Computed values

formula, space group, functional, remark, formation enthalpy [eV per atom], expt.
In3Ga2P5, P4/mmm, SCAN+rVV10, doubtful: it includes the strain energy of another functional's geometry, 0.11, -
Y2FeAu, "P4/mmm, tetragonal", PBEsol, -, -0.35, -
hexagonal W2N3, -, HSE06+D3(BJ), doubtful: it includes the strain energy of another functional's geometry, -0.01, -
RbAu3Te2, P-3m1, WC, doubtful: it relaxed to a cell whose proportions differ from the given one's by over 8%, -0.19, -
ordered V5In0.5Ga0.5, "C2/m, monoclinic", MACE-MPA-0 (machine-learned potential), -, 0.00, -
CuGaSnTe4, "I-4, tetragonal", PBEsol, -, -0.17, -
WFeRu6, "P4/mmm, tetragonal", MACE-MPA-0 (machine-learned potential), not the ground state, 0.08, -
Pb6STe5, "C2/m, monoclinic", r2SCAN, doubtful: it includes the strain energy of another functional's geometry, -0.51, -
AgSbTe2, "P-3m1, trigonal", r2SCAN+rVV10, -, -0.10, "AgSbTe2 (Fm-3m): formation enthalpy -44.5 kJ/mol (298 K, EMF)"
Ag2MoI4O14, C2/c, r2SCAN, -, -0.63, -
NiVTcO7, "P-3, trigonal", r2SCAN+U+rVV10, -, -1.75, -
CuAlP2S6, "R3, rhombohedral", r2SCAN+rVV10, -, -0.55, -
Mg3CuN, "Pm-3m, cubic", PET-OMat-S (machine-learned potential), -, -0.29, -
1T-PdSe2, -, r2SCAN+rVV10, -, -0.32, -
Sn2Mg3S4Se, "R3m, rhombohedral", WC, doubtful: it includes the strain energy of another functional's geometry, -0.90, -
TaP, "I4_1md, tetragonal", PBEsol, -, -1.03, -